GGA-PBE gives orthorhombic HfMoN2 [Imm2, No. 44] a volume of the unit cell of 176.3 Å³ and a number of formula units Z of 4.
r2SCAN meta-GGA predicts that tetragonal Pb4GeS5 [I4, No. 79] has a volume of the unit cell of 513.8 Å³, a number of formula units Z of 2 and a volume per atom of 25.69 Å³.
GGA-PBEsol predicts that wolframite-type ScTaO4 has a volume of the unit cell (12 atoms) of 138.5 Å³.
GGA-PBEsol gives Zr2CN [P4/mmm] a volume of the unit cell (4 atoms) of 48.99 Å³.
MACE-MPA-0 (machine-learned potential) gives monoclinic Pd2Pt2Si3Ge [Pm, No. 6] a volume of the unit cell (8 atoms) of 122.9 Å³.
vdW-DF-cx predicts that Ba3MgTa2O9 [P-3m1] has a volume of the unit cell (Z = 1) of 203.8 Å³ and a volume per atom of 13.59 Å³.
PET-OMAD-S (machine-learned potential) predicts that monoclinic RbTaO3 has a volume of the unit cell of 660.6 Å³ and a number of formula units Z of 8.
MACE-MPA-0 (machine-learned potential) predicts that rhombohedral LiMg2Mn3O8 [R3m, No. 160] has a volume of the unit cell (hexagonal axes, 42 atoms) of 446.4 Å³.
r2SCAN meta-GGA gives rhombohedral In2PSb [R3m, No. 160] a volume of the unit cell (hexagonal axes, 12 atoms) of 363.7 Å³ and a volume per atom of 30.31 Å³.
rVV10 gives orthorhombic CuBi [Pmma, No. 51] a volume of the unit cell of 182.1 Å³ and a number of formula units Z of 4.
PBE+D3(BJ) gives TaReS2Te2 [P-6m2] a volume of the unit cell (6 atoms) of 119.8 Å³.
LAK gives tetragonal Ti2HfBi [P4/mmm, No. 123] a volume of the unit cell of 83.41 Å³ and a number of formula units Z of 1.
r2SCAN+rVV10 gives γ-GeSe [P6_3mc, No. 186] a volume of the unit cell (Z = 4) of 189.7 Å³.
AM05 gives B2 CoAl [Pm-3m] a volume of the unit cell of 22.54 Å³ and a number of atoms in the cell of 2.
r2SCAN meta-GGA predicts that TaMn2Fe6 [I41/amd] has a volume of the unit cell (Z = 4) of 461.5 Å³.
r2SCAN meta-GGA predicts that TiNb4Mo3 [Pmmm] has a volume of the unit cell of 134.6 Å³, a number of atoms in the cell of 8 and a volume per atom of 16.83 Å³.
r2SCAN+rVV10 gives orthorhombic GaGeSb [Imma, No. 74] a volume of the unit cell (Z = 4) of 322.7 Å³.
r2SCAN meta-GGA predicts that rhombohedral Ni6TeO6F6 [R-3, No. 148] has a volume of the unit cell (hexagonal axes) of 684.0 Å³ and a number of atoms in the cell of 57.
r2SCAN+rVV10 predicts that tetragonal Sr3Sc2O5Br2 [I4/mmm, No. 139] has a volume of the unit cell of 418.3 Å³, a number of formula units Z of 2 and a volume per atom of 17.43 Å³.
SCAN+rVV10 predicts that TiAuIn2 [P4/mmm] has a volume of the unit cell (Z = 1) of 74.15 Å³.
DFT-LDA gives SnZnSe2 [P-6m2] a volume of the unit cell (8 atoms) of 229.6 Å³.
r2SCAN+U gives cubic Sr2NiPoO6 [Fm-3m, No. 225] a volume of the unit cell (Z = 4) of 528.8 Å³ and a volume per atom of 13.22 Å³.
MACE-MPA-0 (machine-learned potential) predicts that tetragonal Al2AsSb [P-4m2, No. 115] has a volume of the unit cell of 105.4 Å³, a number of formula units Z of 1 and a volume per atom of 26.36 Å³.
PET-OMat-S+D3(BJ) (machine-learned potential) gives trigonal CaAlSnH [P3m1, No. 156] a volume of the unit cell (Z = 1) of 79.11 Å³ and a volume per atom of 19.78 Å³.
SevenNet-0 (machine-learned potential) gives tetragonal Pb2SeS [P4/mmm, No. 123] a volume of the unit cell of 114.3 Å³, a number of formula units Z of 1 and a volume per atom of 28.57 Å³.
GGA-PBEsol predicts that half-Heusler TiIrSb has a volume of the unit cell of 227.6 Å³ and a number of formula units Z of 4.
r2SCAN meta-GGA predicts that hexagonal Sc3Au2Sn3 [P-62m, No. 189] has a volume of the unit cell (8 atoms) of 170.7 Å³.
HSE06 hybrid DFT predicts that hexagonal TiTaAl [P6_3/mmc, No. 194] has a volume of the unit cell of 98.93 Å³ and a number of formula units Z of 2.
r2SCAN meta-GGA gives Ti2Nb2C3 [R-3m] a volume of the unit cell (hexagonal axes, 21 atoms) of 248.8 Å³.
GGA-PBEsol predicts that monoclinic Fe6InGa3Al2 [Cm, No. 8] has a volume of the unit cell (Z = 2) of 305.0 Å³ and a volume per atom of 12.71 Å³.
r2SCAN meta-GGA predicts that trigonal HfZr3N4 [P3m1, No. 156] has a volume of the unit cell (8 atoms) of 97.28 Å³.
r2SCAN+rVV10 gives Tl3NpSn2S6 [C2/m] a volume of the unit cell of 625.2 Å³, a number of formula units Z of 2 and a volume per atom of 26.05 Å³.